DFT results

BaSO3 (Pm) by DFT (r2SCAN) => stiffness matrix element C11 101 GPa, stiffness matrix element C12 48.1 GPa, stiffness matrix element C13 23.5 GPa, stiffness matrix element C22 102 GPa, stiffness matrix element C23 27.4 GPa, stiffness matrix element C33 86.6 GPa
La2Ni3Ge (#187) by DFT (r2SCAN) => crystallographic density D_x 7.24 g/cm³, energy above the lowest-energy combination of other phases 30 meV/atom, cohesive energy (E_coh) 4.77 eV/atom, density of states at the Fermi energy 0.50 per eV per atom
Y2Cu2O5 (#12) by DFT (r2SCAN) => rigidity modulus 62.5 GPa, modulus of elasticity 164 GPa, transverse contraction ratio 0.31, crystallographic density D_x 5.85 g/cm³, bulk modulus B 134 GPa, universal elastic anisotropy index 2.6
K3RbSeTe (#160) by DFT (PBEsol) => relative permittivity ε_r (electronic contribution, averaged over directions) 3.475, static refractive index n(0) averaged over directions 1.864, linear birefringence (e-ray index minus o-ray index) -0.001
Ni2AuSn4 (#166), Ni_i^× defect, 28-atom cell by DFT (r2SCAN) => maximum host-atom displacement 0.122 Å
ThRu2GeSi (#107) by DFT (r2SCAN) => V_zz at the Si nucleus 3.02 ×10²¹ V/m², Si quadrupolar asymmetry parameter η_Q 0.00
La3ScAs4Te4 (#6) by vdW-DF3-opt2 (remark: doubtful: it includes the strain energy of another functional's geometry) => enthalpy of formation -1.2 eV/atom
C15HF11N2O2 (Cmc21) by r2SCAN+rVV10 => enthalpy of formation -0.8 eV/atom
Lu6Ge4O17 (#13) by DFT (r2SCAN) => stiffness matrix element C11 196 GPa, stiffness matrix element C12 92.7 GPa, stiffness matrix element C13 110 GPa, stiffness matrix element C22 234 GPa, stiffness matrix element C23 61.7 GPa, stiffness matrix element C33 161 GPa
Y6InGa2P3 (#12) by DFT (r2SCAN) => enthalpy of formation -1.2 eV/atom
MgGe(BO3)2 (#148), at 300 K by DFT (r2SCAN) => cutoff frequency for 50% of the phonon heat transport in 100 nm grains 153 cm-1, cutoff frequency for 90% of the phonon heat transport in 100 nm grains 340 cm-1
KNbO3 (Amm2) by HSE06+BSE => binding energy E_bind of the lowest momentum-direct exciton 0.417 eV, energy of the lowest optically active exciton 3.915 eV, BSE refractive index at 589 nm 2.355 [lab value: refractive index 2.23]
ScPd3Au2 (Cmmm) by DFT (r2SCAN) => volume-specific absorption cross-section σ_abs/V of a small sphere in H₂O (400–700 nm) 13 μm²/μm³, volume-specific absorption cross-section σ_abs/V of a small sphere in H₂O (700–1350 nm) 6.0 μm²/μm³
CdSc2Se4 (Fd-3m), interstitial H by r2SCAN+rVV10 with HSE06 band edges (remark: further charges may be stable) => ε(+1/-1) − E_v 1.32 eV, E_c − ε(+1/-1) 0.04 eV
Na4Mg2Zn2SbAs3 (#42) by hybrid DFT (HSE06) => cell volume per atom 23 Å³/atom
BaLaIr2Ge6 (#38), on the lattice of BaSrIr2Ge6 by DFT (PBEsol) => lowest optical phonon frequency at Γ (imaginary shown as negative) 78.03 cm-1